| formula | space group | case | theory | lattice thermal conductivity along c at 300 K by the Boltzmann equation in r2SCAN [W/(m K)] |
|---|---|---|---|---|
| MgZn₂P₂ | P3̄m1 | temperature: 300 | r²SCAN | 2.61 |